DFT results

According to r²SCAN+rVV10, La4IrSeS2 (space group P2/m) has a states at Fermi level with spin-orbit coupling of 0.59 per eV per atom.
At the DFT-r2SCAN level, Au₄Ba₇P (space group Cm, No. 8) shows a states at Fermi level with spin-orbit coupling of 0.68 per eV per atom.
According to DFT-r2SCAN, CrSb₅Zr₁₀ (space group I422, No. 97) has a states at Fermi level with spin-orbit coupling of 0.68 per eV per atom.
According to r²SCAN+rVV10, Ba3Bi (space group P21/m) has a states at Fermi level with spin-orbit coupling of 0.34 per eV per atom.